We ran r2SCAN+rVV10 on C13H8BrN3O (P-1) and found that its per-atom electron population of the occupied C(2p) states is 2.6, its C 2p-band center vs. VBM (occupied states) is -5.04 eV, its per-atom electron population of the occupied H(1s) states is 0.7, its H 1s-band center vs. VBM (occupied states) is -6.42 eV, its per-atom electron population of the occupied O(2p) states is 4.6 and its O 2p-band center vs. VBM (occupied states) is -3.40 eV.